DFT-LDA run on ordered MgS₀.₂₅Se₀.₂₅Te₀.₅ (R3m, No. 160) finished: electron effective mass = 0.20 m₀
r²SCAN+U run on FeSnF₆ (C2/m, No. 12) finished: electron effective mass = 0.60 m₀
r2SCAN meta-GGA run on Cs₃Y₃PuO₈ (R-3m, No. 166) finished: electron effective mass = 4.60 m₀
HSE06 hybrid DFT run on MoInO₄ (Cmmm, No. 65) (remark: doubtful) finished: electron effective mass = 1.27 m₀
WC run on Sr₅PbS₆ (P-31m, No. 162) finished: electron effective mass = 1.08 m₀
r²SCAN+U+rVV10 run on Rb3AgMn2Br8 (P-3m1) finished: electron effective mass = 0.48 m₀
r2SCAN meta-GGA run on TlBa2PuO6 (C2/m) finished: electron effective mass = 3.20 m₀
vdW-DF-cx run on ilmenite-type LiNbO₃, [1-100] axis strained uniaxially by +0.75% (remark: doubtful) finished: electron effective mass = 2.16 m₀